Calculated properties

[r2SCAN+rVV10] amorphous Si–Se (21 at.% Si and 79 at.% Se) (remark: a learned potential made the glass): mass per unit volume = 3.668 g cm⁻³, Young's modulus = 10.652 GPa, average CN = 2.423, average bond length = 2.312 Å, formation energy per atom (E_form) = -0.228 eV atom⁻¹
[r2SCAN+rVV10] LiSr4BiTe3 (Pmmn, no. 59): crystal density = 5.04 g cm⁻³, energy relative to competing phases = 40 meV/atom, atomization energy per atom = 3.80 eV atom⁻¹
[r2SCAN meta-GGA] Ga2Si2O7 (C2/m, no. 12): crystal density = 4.47 g cm⁻³, energy relative to competing phases = 60 meV/atom, atomization energy per atom = 5.71 eV atom⁻¹
[r2SCAN+rVV10] AlO(NO3) (Pcca, no. 54): crystal density = 2.75 g cm⁻³, energy relative to competing phases = 48 meV/atom, atomization energy per atom = 4.80 eV atom⁻¹
[r2SCAN meta-GGA] Ca2Co3Zn (R-3m): crystal density = 5.381 g cm⁻³, mean nearest-neighbour (NN) spacing = 2.715 Å, unit-cell edge length a = 5.084 Å, c-axis lattice parameter = 13.33 Å, average distance from the Zn site to its 12 nearest neighbors = 2.832 Å
[r2SCAN+rVV10] amorphous Ta72Ga17Hf11 oxide (remark: a learned potential made the glass): mass per unit volume = 7.374 g cm⁻³, Young's modulus = 93.555 GPa, mean cation coordination number = 5.571, average bond length = 1.975 Å, formation energy per atom (E_form) = -2.951 eV atom⁻¹
[r2SCAN+U] PdCrF6 (P-1, no. 2): crystal density = 4.72 g cm⁻³, energy relative to competing phases = 42 meV/atom
[r2SCAN+rVV10] amorphous SnSiZnOx (Sn:Si:Zn = 70:16:14) (remark: a learned potential made the glass): mass per unit volume = 5.799 g cm⁻³, Young's modulus = 114.042 GPa, mean cation coordination number = 5.368, average bond length = 2.005 Å, formation energy per atom (E_form) = -1.909 eV atom⁻¹